First-principles data

According to PBEsol, IrCo6 (R-3) has a volume of the conventional unit cell (hexagonal axes, 21 atoms) of 229.9 Å³. At the PBEsol level, ScCo4Sb2 (P42/mnm) shows a volume of the conventional unit cell of 207.8 Å³, a number of formula units Z of 2 and a volume per atom of 14.84 Å³. According to r2SCAN, Na2Hg3O4 (C2/m) has a volume of the conventional unit cell (18 atoms) of 302.8 Å³. According to PBEsol, cesium thallium trichloride (CsTlCl3) (Fm-3m) has a volume of the conventional unit cell (40 atoms) of 1335 Å³ and a volume per atom of 33.38 Å³. At the SevenNet-0 (machine-learned potential) level, CaLi5 (P6/mmm) shows a volume of the conventional unit cell (Z = 1) of 142.8 Å³. According to r2SCAN, Lu2CS (P63/mmc) has a volume of the conventional unit cell (Z = 2) of 139.9 Å³. At the PBEsol level, Cd3HgSn4S4 (Cm) shows a volume of the conventional unit cell of 580.1 Å³ and a number of formula units Z of 2. At the LAK level, La2AgInSb4 (P-4m2) shows a volume of the conventional unit cell (Z = 1) of 240.3 Å³. According to PBE, Ca2BiNbO6 (P4/mmm) has a volume of the conventional unit cell (Z = 1) of 151.7 Å³. At the GFN1-xTB (tight binding) level, Sn3GeSi8 (Cm) shows a volume of the conventional unit cell (24 atoms) of 584.8 Å³. According to r2SCAN+U+rVV10, potassium tetrachloroferrate(III) (KFeCl4) (Pnna) has a volume of the conventional unit cell (Z = 4) of 670.6 Å³. At the HSE06 level, yttrium scandium gallium garnet (YSGG) shows a volume of the conventional unit cell of 1941 Å³ and a number of formula units Z of 8. According to r2SCAN+U+rVV10, BiFe2Cl8 (C2/m) has a volume of the conventional unit cell of 601.7 Å³, a number of atoms in the cell of 22 and a volume per atom of 27.35 Å³. According to r2SCAN+U, Ca2Mo3O8 (P63mc) has a volume of the conventional unit cell (26 atoms) of 357.8 Å³. According to r2SCAN, I-copper tungsten sulfide (I-42m) has a volume of the conventional unit cell (Z = 2) of 311.6 Å³. At the PBE0 level, K4Fe3GaO8 (Cc) shows a volume of the conventional unit cell of 981.1 Å³ and a number of formula units Z of 4.